DFT results

KBiSn2F8 (P2/m, no. 10) | r2SCAN+rVV10 | n-type DOS effective mass 2.1 m_e | conduction band effective density of states Nc at 300 K 7.8e+19 cm^-3 | energy of the next conduction band above the lowest one 0.17 eV | mh 1.6 m_e | mdh* 3.7 m_e | effective density of states for holes at T = 300 K 1.8e+20 cm^-3